First-principles data

crystal, symmetry, method, unit cell volume (hexagonal axes) [Å³], number of atoms in the cell
Pt4Pd, "R-3m, no. 166", DFT (PBEsol), 223.8, 15